Simulation summary

orthorhombic NdGaO3 (calculated at 600 K) was studied in r²SCAN, where its single-grain lattice thermal conductivity κ_l (a axis, 100 nm grain) equals 2.5 W m⁻¹ K⁻¹, its lattice contribution to the thermal conductivity along b within one grain of size 100 nm equals 2.9 W m⁻¹ K⁻¹ and its κ_L ∥ c (within one 100 nm grain) equals 2.8 W m⁻¹ K⁻¹.

Ca2MnGaS5 (space group Cmc2_1) (calculated at 300 K) was studied in r²SCAN, where its single-grain lattice thermal conductivity κ_l (a axis, 100 nm grain) equals 3.9 W m⁻¹ K⁻¹, its lattice contribution to the thermal conductivity along b within one grain of size 100 nm equals 0.98 W m⁻¹ K⁻¹ and its κ_L ∥ c (within one 100 nm grain) equals 1.1 W m⁻¹ K⁻¹.

Within r²SCAN+U, NiAu2F8 (space group P2_1/c) (calculated at 300 K) is found to have a single-grain lattice thermal conductivity κ_l (a axis, 100 nm grain) of 2.1 W m⁻¹ K⁻¹, a lattice contribution to the thermal conductivity along b within one grain of size 100 nm of 0.78 W m⁻¹ K⁻¹ and a κ_L ∥ c (within one 100 nm grain) of 1.6 W m⁻¹ K⁻¹.

La2Si2O7 (space group P1) (calculated at 600 K) was studied in r²SCAN, where its single-grain lattice thermal conductivity κ_l (a axis, 100 nm grain) equals 1.3 W m⁻¹ K⁻¹, its lattice contribution to the thermal conductivity along b within one grain of size 100 nm equals 1.2 W m⁻¹ K⁻¹ and its κ_L ∥ c (within one 100 nm grain) equals 1.0 W m⁻¹ K⁻¹.

Within r²SCAN, Sr3Ga4O9 (space group P-1) (calculated at 300 K) is found to have a single-grain lattice thermal conductivity κ_l (a axis, 100 nm grain) of 1.5 W m⁻¹ K⁻¹, a lattice contribution to the thermal conductivity along b within one grain of size 100 nm of 1.8 W m⁻¹ K⁻¹ and a κ_L ∥ c (within one 100 nm grain) of 1.8 W m⁻¹ K⁻¹.

LaAlTe3 (space group C2/m) (at 300 K) was studied in r²SCAN+rVV10, where its single-grain lattice thermal conductivity κ_l (a axis, 100 nm grain) equals 0.96 W m⁻¹ K⁻¹, its lattice contribution to the thermal conductivity along b within one grain of size 100 nm equals 1.2 W m⁻¹ K⁻¹ and its κ_L ∥ c (within one 100 nm grain) equals 1.2 W m⁻¹ K⁻¹.

Within r²SCAN+U, Ba3Fe2TiO9 (space group P6_3mc) (calculated at 300 K) is found to have a single-grain lattice thermal conductivity κ_l (a axis, 100 nm grain) of 2.5 W m⁻¹ K⁻¹, a lattice contribution to the thermal conductivity along b within one grain of size 100 nm of 2.5 W m⁻¹ K⁻¹ and a κ_L ∥ c (within one 100 nm grain) of 2.7 W m⁻¹ K⁻¹.

TmWO4Cl (space group P-1) (calculated at 300 K) was studied in r²SCAN, where its single-grain lattice thermal conductivity κ_l (a axis, 100 nm grain) equals 1.8 W m⁻¹ K⁻¹, its lattice contribution to the thermal conductivity along b within one grain of size 100 nm equals 2.1 W m⁻¹ K⁻¹ and its κ_L ∥ c (within one 100 nm grain) equals 2.0 W m⁻¹ K⁻¹.

BiTeCl (space group P6_3mc) (calculated at 600 K) was studied in r²SCAN+rVV10, where its single-grain lattice thermal conductivity κ_l (a axis, 100 nm grain) equals 1.2 W m⁻¹ K⁻¹, its lattice contribution to the thermal conductivity along b within one grain of size 100 nm equals 1.2 W m⁻¹ K⁻¹ and its κ_L ∥ c (within one 100 nm grain) equals 0.31 W m⁻¹ K⁻¹.

BaSiO3 (space group C2/c) (calculated at 300 K) was studied in r²SCAN, where its single-grain lattice thermal conductivity κ_l (a axis, 100 nm grain) equals 1.7 W m⁻¹ K⁻¹, its lattice contribution to the thermal conductivity along b within one grain of size 100 nm equals 1.6 W m⁻¹ K⁻¹ and its κ_L ∥ c (within one 100 nm grain) equals 1.9 W m⁻¹ K⁻¹.

Within r²SCAN, γ-Y2Si2O7 (calculated at 600 K) is found to have a single-grain lattice thermal conductivity κ_l (a axis, 100 nm grain) of 2.4 W m⁻¹ K⁻¹, a lattice contribution to the thermal conductivity along b within one grain of size 100 nm of 2.5 W m⁻¹ K⁻¹ and a κ_L ∥ c (within one 100 nm grain) of 2.7 W m⁻¹ K⁻¹.

Within r²SCAN+U, FeCr2O4 (space group I41/amd) (at 300 K) is found to have a single-grain lattice thermal conductivity κ_l (a axis, 100 nm grain) of 9.9 W m⁻¹ K⁻¹, a lattice contribution to the thermal conductivity along b within one grain of size 100 nm of 9.9 W m⁻¹ K⁻¹ and a κ_L ∥ c (within one 100 nm grain) of 9.5 W m⁻¹ K⁻¹.

VBr2 (space group P-3m1) (calculated at 600 K) was studied in r²SCAN+U+rVV10, where its single-grain lattice thermal conductivity κ_l (a axis, 100 nm grain) equals 4.9 W m⁻¹ K⁻¹, its lattice contribution to the thermal conductivity along b within one grain of size 100 nm equals 4.9 W m⁻¹ K⁻¹ and its κ_L ∥ c (within one 100 nm grain) equals 0.45 W m⁻¹ K⁻¹.

Rb2MnU3O11 (space group R-3c) (calculated at 300 K) was studied in r²SCAN+U, where its single-grain lattice thermal conductivity κ_l (a axis, 100 nm grain) equals 1.9 W m⁻¹ K⁻¹, its lattice contribution to the thermal conductivity along b within one grain of size 100 nm equals 1.9 W m⁻¹ K⁻¹ and its κ_L ∥ c (within one 100 nm grain) equals 1.8 W m⁻¹ K⁻¹.

Within r²SCAN+rVV10, La2TeS2 (space group Immm) (calculated at 300 K) is found to have a single-grain lattice thermal conductivity κ_l (a axis, 100 nm grain) of 3.1 W m⁻¹ K⁻¹, a lattice contribution to the thermal conductivity along b within one grain of size 100 nm of 2.5 W m⁻¹ K⁻¹ and a κ_L ∥ c (within one 100 nm grain) of 1.4 W m⁻¹ K⁻¹.

Ga2Se2S (space group Cc) (calculated at 300 K) was studied in r²SCAN, where its single-grain lattice thermal conductivity κ_l (a axis, 100 nm grain) equals 3.4 W m⁻¹ K⁻¹, its lattice contribution to the thermal conductivity along b within one grain of size 100 nm equals 2.8 W m⁻¹ K⁻¹ and its κ_L ∥ c (within one 100 nm grain) equals 4.3 W m⁻¹ K⁻¹.